Computed values

compound	space group	functional	nearest-neighbour H–O distance [Å]	nearest-neighbour P–O distance [Å]	nearest-neighbour Ba–O distance [Å]
BaH2P2O6·2H2O	C2221	r2SCAN	0.97	1.51	2.78